DFT results

| formula | space group | functional | cell volume [Å³] | number of atoms in the cell |
|---|---|---|---|---|
| alpha-NiMoO4 | C2/m | r2SCAN+U | 590.4 | 48 |